Calculated properties

| Crystal | Symmetry | System | Theory | Remark | Result | experimental value |
|---|---|---|---|---|---|---|
| AuBa2S3 | C2/m | - | DFT (PBEsol) | - | lattice constant a 6.529 Å; lattice constant b 15.38 Å; lattice constant c 4.243 Å | - |
| CoO | Cmc21 | - | HSE06 hybrid DFT | doubtful: it relaxed to a cell whose proportions differ from the given one's by over 8% | largest spin moment on one atom 2.561 μB | CoO (Fm-3m): ordered moment = 3.8 μB (for Co, bulk) |
| Ca2YC6 | C2/m | (131) surface | r2SCAN meta-GGA | - | work function 2.8 eV | - |
| ordered Hf0.25Zr0.75 | P63/mmc | - | r2SCAN meta-GGA | - | wavelength (dip in reflectance) 740 nm; reflectance (dip in reflectance) 58 % | - |
| YAM (Al2Y4O9) | - | yttrium-on-aluminum antisite (Y_Al), 4e (0.35, 0.68, 0.89) | DD-RSH-CAM | - | transition level above valence band (+2/0) 2.00 eV; transition level below conduction band (+2/0) 5.71 eV; transition level above valence band (0/-1) 6.83 eV; transition level below conduction band (0/-1) 0.87 eV; transition level above valence band (-1/-2) 6.92 eV; transition level below conduction band (-1/-2) 0.78 eV | - |
| InSr3 | P4/mmm | - | r2SCAN meta-GGA | - | resistivity times mean free path along worst axis 26.5 ×10⁻¹⁶ Ω m²; spin polarisation of current 7 % | - |
| Im-3m Cr(100) on Fm-3m NaF(100) | - | - | r2SCAN+rVV10 | this method failed a lab check: work of separation | work of separation 0.364 J/m² | - |
| Au(100) on top of Ba2CaWO6(001) | - | - | r2SCAN+rVV10 | - | shortest distance across 2.19 Å; interface dipole 2.54 eV | - |
| Pt13Ni2La3 | P6/mmm | - | r2SCAN meta-GGA | - | site moments (Ni) 0.41 μB | - |
| PdIrGe2 | P21/m | - | r2SCAN meta-GGA | - | states at the Fermi level 0.21 per eV per atom | - |
| CaCoOS | P63mc | - | r2SCAN meta-GGA | - | electrons per atom (filled shells, Co 3d) 7.4; band centre from the valence band top (filled shells, Co 3d) -2.36 eV; electrons per atom (filled shells, O 2p) 5.3; band centre from the valence band top (filled shells, O 2p) -3.18 eV; electrons per atom (filled shells, S 3p) 5.1; band centre from the valence band top (filled shells, S 3p) -3.54 eV | - |
| In2IrMg6 | P-62m | - | r2SCAN meta-GGA | - | reflectance (450 nm) 65 %; reflectance (550 nm) 67 %; reflectance (633 nm) 71 %; reflectance (650 nm) 71 % | - |
| CrVP4O14 | P1 | - | r2SCAN+U | - | energy above hull 27 meV/atom; density 2.97 g/cm³ | - |
| C6H9BrN4O | P-1 | - | r2SCAN+rVV10 | - | energy above hull 219 meV/atom; cohesive energy 4.52 eV/atom; density 1.79 g/cm³ | - |
| RbLa2Cl6 | C2/c | - | r2SCAN+rVV10 | - | volume 31 Å³ per atom | - |
| TiLuSi | P4/nmm | - | r2SCAN meta-GGA | - | mean Bader charge (Lu) 1.47 e; mean Bader charge (Ti) 0.82 e; mean Bader charge (Si) -2.29 e | - |